DFT results

alpha-Ti$_3$AlC$_2$, He interstitial defect / DFT (r2SCAN) / He–host binding energy for a single guest atom -2.04 eV / ΔV$_{rel}$(He_i) 4.7 Å^3 / change in total magnetization of the cell upon insertion of one He atom 0.00 Bohr magnetons